ordered PtGeTe<sub>0.5</sub>S<sub>0.5</sub> in P2<sub>1</sub>, P = 20 GPa | r2SCAN+SOC | calculated smallest valence-to-conduction band gap at the same k-point 1.029 eV
CsGeTaS5 in P-1 | PBE0 | calculated smallest valence-to-conduction band gap at the same k-point 2.565 eV
I<sub>2</sub>Br in C2 | DD-r2SCANH (remark: doubtful: differences from other cells or methods may come from unequal k-meshes, smearings or other settings) | calculated smallest valence-to-conduction band gap at the same k-point 2.504 eV
CsRbSe in F-43m | DD-RSH-CAM | calculated smallest valence-to-conduction band gap at the same k-point 4.143 eV